vdW-DF-cx run on Na4InBr5 (I4/m) finished: mass density = 3.51 g/cm3, energy relative to the most stable decomposition products = 27 meV per atom
r2SCAN+rVV10 run on LaTiOS2 (Pnma) finished: mass density = 4.91 g/cm3, cohesive energy per atom = 6.26 eV atom⁻¹